Simulation summary

With r2SCAN with spin–orbit coupling, we obtain for positive charge carriers (holes) in CdSnGeAsP [P1] (remark: The undoped crystal's own electrons and holes change the coefficient by 10 μV/K or more up to 10²⁰ per cm³ at 300 K, up to 10²⁰ at 600 K and up to 10²⁰ at 900 K, and the second set's often at heavier doping and lower temperature too. Those values, of which some even have their sign reversed, hang on the overlap, and on giving electrons and holes the same relaxation time. r2SCAN can close a real gap. HSE06 gives these bands a gap of 0.04 eV) a thermoelectric power (TEP) at 300 K with doping of 1e+18 per cubic centimetre of -23 μV/K, a thermoelectric power (TEP) at 300 K with doping of 1e+19 per cubic centimetre of -17 μV/K, a thermoelectric power (TEP) at 300 K with doping of 1e+20 per cubic centimetre of 36 μV/K and a thermoelectric power (TEP) at 300 K with doping of 1e+21 per cubic centimetre of 33 μV/K.
With r2SCAN with spin–orbit coupling, we obtain for conduction-band electrons in lanthanum dioxymonocyanamide [P$\bar{3}$m1] a thermoelectric power (TEP) at 300 K with doping of 1e+18 per cubic centimetre of -645 μV/K, a thermoelectric power (TEP) at 300 K with doping of 1e+19 per cubic centimetre of -447 μV/K, a thermoelectric power (TEP) at 300 K with doping of 1e+20 per cubic centimetre of -252 μV/K and a thermoelectric power (TEP) at 300 K with doping of 1e+21 per cubic centimetre of -80 μV/K.
With r2SCAN with spin–orbit coupling, we obtain for conduction-band electrons in Ag$_2$ZnScF$_7$ [Imm2] a thermoelectric power (TEP) at 300 K with doping of 1e+18 per cubic centimetre of -424 μV/K, a thermoelectric power (TEP) at 300 K with doping of 1e+19 per cubic centimetre of -232 μV/K and a thermoelectric power (TEP) at 300 K with doping of 1e+20 per cubic centimetre of -79 μV/K.
Calculations on positive charge carriers (holes) in ferroelectric cesium dihydrogen arsenate with r2SCAN with spin–orbit coupling (remark: The holes are so heavy that they may hop rather than move in bands, which the calculation assumes) yield a thermoelectric power (TEP) at 300 K with doping of 1e+18 per cubic centimetre of 766 μV/K, a thermoelectric power (TEP) at 300 K with doping of 1e+19 per cubic centimetre of 567 μV/K, a thermoelectric power (TEP) at 300 K with doping of 1e+20 per cubic centimetre of 370 μV/K and a thermoelectric power (TEP) at 300 K with doping of 1e+21 per cubic centimetre of 180 μV/K.
Calculations on conduction-band electrons in ScZrTaO$_6$ [P4$_2$nm] with HSE06 with spin–orbit coupling yield a thermoelectric power (TEP) at 300 K with doping of 1e+18 per cubic centimetre of -684 μV/K, a thermoelectric power (TEP) at 300 K with doping of 1e+19 per cubic centimetre of -486 μV/K, a thermoelectric power (TEP) at 300 K with doping of 1e+20 per cubic centimetre of -291 μV/K and a thermoelectric power (TEP) at 300 K with doping of 1e+21 per cubic centimetre of -117 μV/K.
With HSE06 with spin–orbit coupling, we obtain for conduction-band electrons in indium beta-alumina (InAl$_{11}$O$_{17}$) a thermoelectric power (TEP) at 300 K with doping of 1e+18 per cubic centimetre of -656 μV/K, a thermoelectric power (TEP) at 300 K with doping of 1e+19 per cubic centimetre of -458 μV/K, a thermoelectric power (TEP) at 300 K with doping of 1e+20 per cubic centimetre of -260 μV/K and a thermoelectric power (TEP) at 300 K with doping of 1e+21 per cubic centimetre of -70 μV/K.
With r2SCAN with spin–orbit coupling, we obtain for conduction-band electrons in NaBe$_4$SbO$_7$ [P6$_3$mc] a thermoelectric power (TEP) at 300 K with doping of 1e+18 per cubic centimetre of -448 μV/K, a thermoelectric power (TEP) at 300 K with doping of 1e+19 per cubic centimetre of -258 μV/K, a thermoelectric power (TEP) at 300 K with doping of 1e+20 per cubic centimetre of -119 μV/K and a thermoelectric power (TEP) at 300 K with doping of 1e+21 per cubic centimetre of -34 μV/K.
Calculations on positive charge carriers (holes) in Cu$_2$SiSeS$_2$ [Imm2] with HSE06 with spin–orbit coupling yield a thermoelectric power (TEP) at 300 K with doping of 1e+18 per cubic centimetre of 567 μV/K, a thermoelectric power (TEP) at 300 K with doping of 1e+19 per cubic centimetre of 369 μV/K, a thermoelectric power (TEP) at 300 K with doping of 1e+20 per cubic centimetre of 173 μV/K and a thermoelectric power (TEP) at 300 K with doping of 1e+21 per cubic centimetre of 30 μV/K.
With r2SCAN with spin–orbit coupling, we obtain for electrons in NaBaScSi2O7 [P21/m] a thermoelectric power (TEP) at 300 K with doping of 1e+18 per cubic centimetre of -420 μV/K, a thermoelectric power (TEP) at 300 K with doping of 1e+19 per cubic centimetre of -229 μV/K, a thermoelectric power (TEP) at 300 K with doping of 1e+20 per cubic centimetre of -76 μV/K and a thermoelectric power (TEP) at 300 K with doping of 1e+21 per cubic centimetre of -52 μV/K.
With r2SCAN with spin–orbit coupling, we obtain for positive charge carriers (holes) in Ca$_4$BiSbO [I4mm] (remark: The undoped crystal's own electrons and holes change the coefficient by 10 μV/K or more up to 10¹⁸ per cm³ at 900 K, and the second set's often at heavier doping and lower temperature too. Those values hang on the gap, and on giving electrons and holes the same relaxation time. r2SCAN usually makes a gap too narrow. HSE06 gives these bands a gap of 1.09 eV) a thermoelectric power (TEP) at 300 K with doping of 1e+18 per cubic centimetre of 364 μV/K, a thermoelectric power (TEP) at 300 K with doping of 1e+19 per cubic centimetre of 189 μV/K, a thermoelectric power (TEP) at 300 K with doping of 1e+20 per cubic centimetre of 78 μV/K and a thermoelectric power (TEP) at 300 K with doping of 1e+21 per cubic centimetre of 19 μV/K.
With r2SCAN with spin–orbit coupling, we obtain for conduction-band electrons in Na(CH$_4$ON$_2$)Cl·H$_2$O [C2] a thermoelectric power (TEP) at 300 K with doping of 1e+18 per cubic centimetre of -423 μV/K, a thermoelectric power (TEP) at 300 K with doping of 1e+19 per cubic centimetre of -231 μV/K and a thermoelectric power (TEP) at 300 K with doping of 1e+20 per cubic centimetre of -78 μV/K.
With HSE06 with spin–orbit coupling, we obtain for holes in CaBO2(OH) [P21/c] a thermoelectric power (TEP) at 300 K with doping of 1e+18 per cubic centimetre of 733 μV/K, a thermoelectric power (TEP) at 300 K with doping of 1e+19 per cubic centimetre of 534 μV/K, a thermoelectric power (TEP) at 300 K with doping of 1e+20 per cubic centimetre of 338 μV/K and a thermoelectric power (TEP) at 300 K with doping of 1e+21 per cubic centimetre of 154 μV/K.
Calculations on conduction-band electrons in CaZr$_4$O$_9$ [C2/m] with HSE06 with spin–orbit coupling yield a thermoelectric power (TEP) at 300 K with doping of 1e+18 per cubic centimetre of -538 μV/K, a thermoelectric power (TEP) at 300 K with doping of 1e+19 per cubic centimetre of -340 μV/K, a thermoelectric power (TEP) at 300 K with doping of 1e+20 per cubic centimetre of -146 μV/K and a thermoelectric power (TEP) at 300 K with doping of 1e+21 per cubic centimetre of -21 μV/K.
With r2SCAN with spin–orbit coupling, we obtain for holes in Sr6YSc(BO3)6 [R-3] (remark: The holes are so heavy that they may hop rather than move in bands, which the calculation assumes) a thermoelectric power (TEP) at 300 K with doping of 1e+18 per cubic centimetre of 775 μV/K, a thermoelectric power (TEP) at 300 K with doping of 1e+19 per cubic centimetre of 577 μV/K, a thermoelectric power (TEP) at 300 K with doping of 1e+20 per cubic centimetre of 378 μV/K and a thermoelectric power (TEP) at 300 K with doping of 1e+21 per cubic centimetre of 176 μV/K.
With HSE06 with spin–orbit coupling, we obtain for conduction-band electrons in BaSr(SeO$_4$)$_2$ [R$\bar{3}$] a thermoelectric power (TEP) at 300 K with doping of 1e+18 per cubic centimetre of -408 μV/K, a thermoelectric power (TEP) at 300 K with doping of 1e+19 per cubic centimetre of -217 μV/K and a thermoelectric power (TEP) at 300 K with doping of 1e+20 per cubic centimetre of -71 μV/K.
Calculations on conduction-band electrons in SrLaAgSe$_2$S [Cmcm] with r2SCAN with spin–orbit coupling yield a thermoelectric power (TEP) at 300 K with doping of 1e+18 per cubic centimetre of -474 μV/K, a thermoelectric power (TEP) at 300 K with doping of 1e+19 per cubic centimetre of -279 μV/K, a thermoelectric power (TEP) at 300 K with doping of 1e+20 per cubic centimetre of -112 μV/K and a thermoelectric power (TEP) at 300 K with doping of 1e+21 per cubic centimetre of -30 μV/K.